Ca8P5Br (I-4, no. 82)
functional: r²SCAN
cell volume V: 677.9 Å³
number of formula units Z: 2
volume per atom: 24.21 Å³

ordered Zr0.75Hf0.25Si (Pm, no. 6)
functional: HSE
volume of the conventional unit cell (8 atoms): 138.9 Å³
volume per atom: 17.36 Å³

Zr4CoGa (P4/mcc, no. 124)
functional: PET-OMat-S (machine-learned potential)
cell volume (12 atoms): 233.5 Å³

SnNS (P21/c, no. 14)
functional: r2SCAN+rVV10
conventional cell volume (12 atoms): 299.5 Å³

Cs3Ag2Cl (P4/mmm, no. 123)
functional: GGA-PBEsol
volume of the unit cell: 227.1 Å³
number of atoms in the cell: 6

Pd9S8 (Fm-3m, no. 225)
functional: LDA
unit cell volume (Z = 4): 1193 Å³

RuNiAl2 (P4/mmm, no. 123)
functional: MACE-MPA-0 (machine-learned potential)
unit cell volume: 51.62 Å³
number of formula units Z: 1
volume per atom: 12.90 Å³

LiCoGa5 (P4/mbm, no. 127)
functional: r²SCAN
unit cell volume (Z = 4): 411.9 Å³
volume per atom: 14.71 Å³